Task: estimate the r2SCAN+rVV10 result for K2CoS2 in Ibam (T/K = 300).
Answer: lattice thermal conductivity along the a axis within a single 100 nm grain 1.4 W/(m K), lattice thermal conductivity along the b axis within a single 100 nm grain 1.0 W/(m K) and κL along c in a single 100 nm grain 2.3 W/(m K)

Task: estimate the r²SCAN result for InNbTeO5(TeO3) in Pca21 (T/K = 600).
Answer: lattice thermal conductivity along the a axis within a single 100 nm grain 1.3 W/(m K), lattice thermal conductivity along the b axis within a single 100 nm grain 0.75 W/(m K) and κL along c in a single 100 nm grain 1.6 W/(m K)

Q: What does r²SCAN give for Ti2Pt2AlSb in I-42d (T/K = 600)?
A: The lattice thermal conductivity along the a axis within a single 100 nm grain is 4.2 W/(m K), the lattice thermal conductivity along the b axis within a single 100 nm grain is 4.2 W/(m K) and the κL along c in a single 100 nm grain is 3.9 W/(m K).

Q: What does r²SCAN give for Ca2RhSbO6 in P21/c (at 300 K)?
A: The lattice thermal conductivity along the a axis within a single 100 nm grain is 4.8 W/(m K), the lattice thermal conductivity along the b axis within a single 100 nm grain is 5.0 W/(m K) and the κL along c in a single 100 nm grain is 4.5 W/(m K).

Task: estimate the r²SCAN result for BaGa4Sb2O12 in I4/m (T/K = 300).
Answer: lattice thermal conductivity along the a axis within a single 100 nm grain 3.0 W/(m K), lattice thermal conductivity along the b axis within a single 100 nm grain 3.0 W/(m K) and κL along c in a single 100 nm grain 5.5 W/(m K)

Task: estimate the r²SCAN result for Lu3(SeO3)4F in P63 (at 300 K).
Answer: lattice thermal conductivity along the a axis within a single 100 nm grain 0.76 W/(m K), lattice thermal conductivity along the b axis within a single 100 nm grain 0.76 W/(m K) and κL along c in a single 100 nm grain 1.5 W/(m K)

Task: estimate the r2SCAN+U result for NiMnIn2O6 in P21/c (T/K = 300).
Answer: lattice thermal conductivity along the a axis within a single 100 nm grain 2.5 W/(m K), lattice thermal conductivity along the b axis within a single 100 nm grain 2.8 W/(m K) and κL along c in a single 100 nm grain 2.2 W/(m K)

Task: estimate the r2SCAN+U+rVV10 result for nickel bromide (NiBr2) in R-3m (T/K = 600).
Answer: lattice thermal conductivity along the a axis within a single 100 nm grain 4.0 W/(m K), lattice thermal conductivity along the b axis within a single 100 nm grain 4.0 W/(m K) and κL along c in a single 100 nm grain 0.37 W/(m K)

Task: estimate the r2SCAN+U result for BaMn(AsO4)2 in C2/m (T/K = 300).
Answer: lattice thermal conductivity along the a axis within a single 100 nm grain 1.9 W/(m K), lattice thermal conductivity along the b axis within a single 100 nm grain 3.3 W/(m K) and κL along c in a single 100 nm grain 1.2 W/(m K)

Task: estimate the r2SCAN+rVV10 result for HgCd2Te3 in Cc (T/K = 300).
Answer: lattice thermal conductivity along the a axis within a single 100 nm grain 0.61 W/(m K), lattice thermal conductivity along the b axis within a single 100 nm grain 0.55 W/(m K) and κL along c in a single 100 nm grain 0.63 W/(m K)

Task: estimate the r²SCAN result for Sc2WO6 in P42/mnm (T/K = 600).
Answer: lattice thermal conductivity along the a axis within a single 100 nm grain 4.0 W/(m K), lattice thermal conductivity along the b axis within a single 100 nm grain 4.0 W/(m K) and κL along c in a single 100 nm grain 3.5 W/(m K)

Task: estimate the r²SCAN result for Li3Ga(BO3)2 in P-1 (T/K = 600).
Answer: lattice thermal conductivity along the a axis within a single 100 nm grain 3.1 W/(m K), lattice thermal conductivity along the b axis within a single 100 nm grain 1.7 W/(m K) and κL along c in a single 100 nm grain 1.9 W/(m K)